First-principles data

Sc6Ge2Te3Se in C2/m was studied in r²SCAN, where its Bader partial charge averaged over Sc sites equals 1.59 e, its Bader partial charge averaged over Ge sites equals -2.00 e, its Bader partial charge averaged over Te sites equals -1.34 e and its Bader partial charge averaged over Se sites equals -1.52 e.
Within r2SCAN+U, Ba2AlMoO6 in I4/mmm is found to have a Bader partial charge averaged over Ba sites of 1.57 e, a Bader partial charge averaged over Al sites of 2.59 e, a Bader partial charge averaged over Mo sites of 2.59 e and a Bader partial charge averaged over O sites of -1.39 e.
LaSF in P63/mmc was studied in r²SCAN, where its Bader partial charge averaged over La sites equals 2.12 e, its Bader partial charge averaged over S sites equals -1.31 e and its Bader partial charge averaged over F sites equals -0.81 e.
Within r2SCAN+U, quadruple perovskite CaCu3Mn4O12 is found to have a Bader partial charge averaged over Ca sites of 1.60 e, a Bader partial charge averaged over Cu sites of 1.23 e, a Bader partial charge averaged over Mn sites of 2.02 e and a Bader partial charge averaged over O sites of -1.11 e.
Within r²SCAN, ScPd6Au in P4/mmm is found to have a Bader partial charge averaged over Sc sites of 1.67 e, a Bader partial charge averaged over Pd sites of -0.25 e and a Bader partial charge averaged over Au sites of -0.19 e.
C14H16FN5O3 in P-1 was studied in r2SCAN+rVV10, where its Bader partial charge averaged over C sites equals 0.40 e, its Bader partial charge averaged over H sites equals 0.21 e, its Bader partial charge averaged over O sites equals -1.22 e, its Bader partial charge averaged over N sites equals -0.92 e and its Bader partial charge averaged over F sites equals -0.70 e.
Within r²SCAN, HfTaTc2 in Fm-3m is found to have a Bader partial charge averaged over Hf sites of 1.42 e, a Bader partial charge averaged over Ta sites of 0.92 e and a Bader partial charge averaged over Tc sites of -1.17 e.
CH6Cl3PZn in P1 was studied in r2SCAN+rVV10, where its Bader partial charge averaged over Zn sites equals 1.16 e, its Bader partial charge averaged over C sites equals -0.78 e, its Bader partial charge averaged over P sites equals 2.70 e, its Bader partial charge averaged over H sites equals -0.18 e and its Bader partial charge averaged over Cl sites equals -0.66 e.
Within r²SCAN, Na8AuHg2 in C2/m is found to have a Bader partial charge averaged over Na sites of 0.71 e, a Bader partial charge averaged over Au sites of -2.01 e and a Bader partial charge averaged over Hg sites of -1.84 e.
Within r²SCAN, VRhSi in Pnma is found to have a Bader partial charge averaged over V sites of 1.15 e, a Bader partial charge averaged over Rh sites of -1.32 e and a Bader partial charge averaged over Si sites of 0.17 e.
Sc5Rh4Pd in P4/mmm was studied in r²SCAN, where its Bader partial charge averaged over Sc sites equals 1.58 e, its Bader partial charge averaged over Rh sites equals -1.60 e and its Bader partial charge averaged over Pd sites equals -1.48 e.
Ti6RhAu in Pm-3 was studied in r²SCAN, where its Bader partial charge averaged over Ti sites equals 0.84 e, its Bader partial charge averaged over Rh sites equals -2.53 e and its Bader partial charge averaged over Au sites equals -2.50 e.